Computed values

Calculations on Fm-3m LaMg3 (111) on a R-3c AlF3 (0001) substrate with r2SCAN+rVV10 (remark: this method failed a lab check: work of separation) yield an interfacial work of separation of 1.48 J/m2. Calculations on MgIn6Sn5 [Cmmm, No. 65] with r2SCAN meta-GGA yield an unscreened free-carrier plasma energy ħω_p of 7.93 eV, an unscreened plasma energy (minimum over polarisation directions) of 7.64 eV, an energy of the lowest-lying plasmon of 12.03 eV, a plasmonic quality factor −ε1/ε2 at 633 nm of 2.0, a solar absorptance of an opaque sample of 12 % and a luminous transmittance T_lum for a 10 nm thin film of 12 %. With HSE06 hybrid DFT, we obtain for Ni(VO)2(PO4)2 [P21/c] a calculated minimum vertical gap between the valence and conduction bands of 3.40 eV. Calculations on SrLi2O2 [I41/amd, No. 141] with G0W0+BSE yield a binding energy E_bind of the lowest momentum-direct exciton of 0.675 eV, an E_opt (first bright exciton) of 4.527 eV and a n at 589 nm including e–h interaction of 1.874. With MACE-MPA-0 (machine-learned potential), we obtain for Ga6C3N2 [R-3m, No. 166] a GH of 68.60 GPa, a VRH Young's modulus of 176.7 GPa, an elastic constant C11 of 251.8 GPa, an elastic constant C12 of 108.4 GPa, an elastic constant C13 of 76.06 GPa and an elastic constant C33 of 231.5 GPa. Calculations on RbTlAgBr6 [C2] with r2SCAN+rVV10 yield a net magnetization of 0.0 Bohr magnetons per atom. With r2SCAN's bands fitted to HSE06's (with spin-orbit coupling), we obtain for tetraindium triselenide [Pnnm, No. 58] (temperature: 600, bands: hse06, carriers: holes, doping: 19) an Eg of the adopted band structure in HSE06 with spin-orbit interaction of 0.69 eV. With r2SCAN+U, we obtain for NaLiWCl6 [P-31c, No. 163] a Weiss temperature θW of -0.92 K. Calculations on Tl3ICl2 [Immm, No. 71] with r2SCAN+rVV10 yield an E_f of -1.0 eV per atom. With HSE06 hybrid DFT, we obtain for Fr2MoOCl5 [I4mm, No. 107] a calculated Eg of 2.9 eV. Calculations on Y2Pd2Cu [C2/m, No. 12] with r2SCAN meta-GGA yield an average QTAIM atomic volume of Y of 16.0 Å3, an average QTAIM atomic volume of Pd of 25.6 Å3 and an average QTAIM atomic volume of Cu of 17.5 Å3. Calculations on Pmmn RuB2 (110) on a P-3m1 CaZn2P2 (0001) substrate, lattice match 3 with r2SCAN+rVV10 yield a shortest interatomic distance across the interface of 2.08 angstrom and a dipole potential step across the interface of 1.47 eV. With r2SCAN meta-GGA, we obtain for NiAs-type magnesium selenide [P63/mmc, No. 194] a distance to the convex hull of 24 meV atom⁻¹, an E_coh of 3.57 eV per atom and a volumetric mass density of 4.17 g/cm³. In the lab, MgSe (phase not stated) shows a cohesive energy of 662 kJ/mol, or 3.43 eV per atom (heats of formation) and a density of 4.21 g/cm³. Calculations on infinite-layer SrCuO2 [P4/mmm] (element: Cu) with PBEsol+U+V (U and V by linear response) yield a PBEsol+U+V max. site moment of 0.60 μ_B. With r2SCAN meta-GGA, we obtain for the (001) surface plane of Bi3RuO7 [C2221, No. 20] (outermost layer Bi2O3, subsurface 2 O, from the bulk band edges) a VBM depth below vacuum of 4.3 eV. With LAK, we obtain for GaAlAsSb [Pmm2] (-1.5% biaxial strain in the (001) plane) a volume of 27 A^3/atom.